Simulation summary

Q: What does r²SCAN+U give for Fe2PbF6 (C2/c)?
A: The total spin moment per formula unit is 8.00 μB.

Task: estimate the DFT-r2SCAN result for BeHg2Te3 (Cmc21).
Answer: net magnetic moment 0.00 μB/formula unit

Q: What does DFT-r2SCAN give for Ga4CuMg3 (P4/mmm)?
A: The total spin moment is 0.00 μB per formula unit.

Q: What does DFT-r2SCAN give for RuIn31O32 (I4mm) (remark: the magnetic order is undecided)?
A: The magnetic moment per formula unit is 1.00 μB.

Task: estimate the DFT (LDA) result for MoNiCuAl (F-43m).
Answer: magnetic moment per formula unit 0.00 μB

Q: What does DFT-r2SCAN give for Sc2Pt4Al3 (Cmce)?
A: The net moment per formula unit is 0.00 μB.

Task: estimate the DFT-PBE result for KI (I41/amd).
Answer: magnetic moment per formula unit 0.00 μB

Task: estimate the DFT-r2SCAN result for FeMoSc (Imma) (remark: other calculations of this phase find no net moment).
Answer: magnetic moment per formula unit 1.03 μB

Q: What does DFT-r2SCAN give for Ti2ZnCaO6 (P42/nmc)?
A: The net magnetic moment is 0.00 μB per formula unit.

Task: estimate the DFT-r2SCAN result for Al3Zr4C6 (R3m).
Answer: net moment per formula unit 0.00 μB

Q: What does DFT-r2SCAN give for GeSi2O6 (C2/c)?
A: The total spin moment is 0.00 μB/formula unit.

Task: estimate the DFT-r2SCAN result for Si3Se5S (P42/m).
Answer: total spin moment 0.00 μB per formula unit